Simulation summary

Calculations on monoclinic CsAcTiS4 [No. 11] with r2SCAN+rVV10 yield an electron density of states mass of 4.2 m_e, an effective density of conduction states at 300 K of 2.2e+20 per cm³, a distance to the next conduction band of 0.12 eV, a hole mass of 1.5 m_e, a hole density of states mass of 3.2 m_e and an effective density of valence states at 300 K of 1.5e+20 per cm³.
Calculations on Na3Tl3VCl8 [R-3m] with r2SCAN+U+rVV10 yield an electron density of states mass of 0.56 m_e, an effective density of conduction states at 300 K of 1e+19 per cm³, a distance to the next conduction band of its spin of 0.53 eV, a distance to the conduction bottom of the other spin of 0.01 eV, a hole mass of 6.8 m_e and a hole density of states mass of 11 m_e.
With r²SCAN, we obtain for orthorhombic KAmNb4O12 [No. 38] an electron density of states mass of 6.8 m_e, an effective density of conduction states at 300 K of 4.4e+20 per cm³, a distance to the next conduction band of its spin of 0.62 eV, a distance to the conduction bottom of the other spin of 0.63 eV, a hole mass of 4.6 m_e and a hole density of states mass of 5.3 m_e.
Calculations on triclinic C17H12N2 [No. 2] with r2SCAN+rVV10 yield an electron density of states mass of 5.6 m_e, an effective density of conduction states at 300 K of 3.3e+20 per cm³, a distance to the next conduction band of 0.03 eV, a hole mass of 3.5 m_e, a hole density of states mass of 5.3 m_e and an effective density of valence states at 300 K of 3.1e+20 per cm³.
Calculations on monoclinic Li2BiPuS4 [No. 10] with r²SCAN yield an electron density of states mass of 19 m_e, an effective density of conduction states at 300 K of 2e+21 per cm³, a distance to the next conduction band of its spin of 0.00 eV, a hole mass of 30 m_e, a hole density of states mass of 11 m_e and an effective density of valence states at 300 K of 8.9e+20 per cm³.
With r²SCAN, we obtain for monoclinic Pb(BF4)2 [No. 12] an electron density of states mass of 1.1 m_e, an effective density of conduction states at 300 K of 2.9e+19 per cm³, a distance to the next conduction band of 1.47 eV, a hole mass of 4.5 m_e, a hole density of states mass of 9.4 m_e and an effective density of valence states at 300 K of 7.3e+20 per cm³.
Calculations on BaMnSbF [P4/nmm] with r2SCAN+rVV10 yield an electron density of states mass of 3.6 m_e, an effective density of conduction states at 300 K of 1.7e+20 per cm³, a distance to the next conduction band of its spin of 0.00 eV, a hole mass of 0.61 m_e, a hole density of states mass of 3.1 m_e and an effective density of valence states at 300 K of 1.4e+20 per cm³.
Calculations on ilmenite-type manganese metastannate with r2SCAN+U yield an electron density of states mass of 0.29 m_e, an effective density of conduction states at 300 K of 3.9e+18 per cm³, a distance to the next conduction band of its spin of 3.29 eV, a hole mass of 3.8 m_e, a hole density of states mass of 6.1 m_e and an effective density of valence states at 300 K of 3.7e+20 per cm³.